Calculated properties

- HgZnS2 (P3m1): revPBE volume of the unit cell 98.61 Å³, number of atoms in the cell 4
- CsK2Rb2F5 (C2/m): DFT-PBEsol unit cell volume 431.1 Å³, number of formula units Z 2
- HfZrSnTe6 (P3m1): rev-vdW-DF2 volume of the unit cell (Z = 1) 277.9 Å³
- AlB5N6 (Cm): GFN1-xTB (tight binding) unit cell volume (Z = 2) 162.4 Å³
- RbNa2Bi (Fm-3m): BEEF-vdW cell volume 548.3 Å³, number of formula units Z 4, volume per atom 34.27 Å³
- delafossite PtCoO2: DFT-PBEsol unit cell volume (hexagonal axes) 121.1 Å³, number of atoms in the cell 12
- Y5Ge3 (P63/mcm): DFT-r2SCAN cell volume 402.7 Å³, number of atoms in the cell 16
- RbAuF6 (R-3m): optB88-vdW cell volume V (hexagonal axes, 24 atoms) 393.7 Å³, volume per atom 16.41 Å³
- Hf2PdPtSn2 (Pm): DFT-r2SCAN cell volume V 508.3 Å³, number of formula units Z 4, volume per atom 21.18 Å³
- Mn2Au3Al (P4mm): MACE-MPA-0 (machine-learned potential) unit cell volume 99.52 Å³, number of atoms in the cell 6
- Cs3Nb2AsSe11 (Cc): vdW-DF3-opt2 volume of the conventional unit cell (Z = 4) 2085 Å³
- RuIr (P-6m2): DFT-PBE volume of the unit cell (Z = 1) 28.28 Å³
- Pt5Ga3 (Pbam): DFT-PBE cell volume 244.8 Å³, number of atoms in the cell 16
- Na2CdTiO4 (I-4): DFT-PBEsol cell volume V 238.9 Å³, number of atoms in the cell 16, volume per atom 14.93 Å³
- CrRh2 (P-62m): DFT-PBEsol conventional cell volume 115.2 Å³, number of atoms in the cell 9, volume per atom 12.80 Å³
- NiGaSn (F-43m): vdW-DF3-opt1 unit cell volume 207.8 Å³, number of atoms in the cell 12, volume per atom 17.31 Å³
- Ba2CuZrS5 (Cmc2_1): r2SCAN+rVV10 unit cell volume (Z = 4) 873.4 Å³
- Bi3Se4 (Cmmm): r2SCAN+rVV10 unit-cell volume (14 atoms) 418.2 Å³
- ZrTiPt6 (P4/mmm): DFT-r2SCAN unit cell volume 125.4 Å³, number of atoms in the cell 8, volume per atom 15.68 Å³
- Sc3NiAl2 (P4/mmm): DFT-r2SCAN conventional cell volume 108.3 Å³, number of atoms in the cell 6
- GaAl2BP4 (Pmm2): DFT-PBEsol unit-cell volume 143.6 Å³, number of atoms in the cell 8
- CuNi (P4/mmm): DFT-PBEsol unit cell volume 64.99 Å³, number of atoms in the cell 6, volume per atom 10.83 Å³
- Ti2TaAl3 (Pmmm): SevenNet-0 (machine-learned potential) conventional cell volume 98.56 Å³, number of atoms in the cell 6, volume per atom 16.43 Å³
- Sn(OH)2 (Fdd2): r2SCAN+rVV10 cell volume V 474.4 Å³, number of atoms in the cell 40